When Pd7PtGe4Si4 (space group Fmm2) (middle pair) is calculated with hybrid DFT (HSE06) (remark: doubtful: it includes the strain energy of another functional's geometry), the energy change ΔE on forming the pair from isolated defects is 0.014 eV.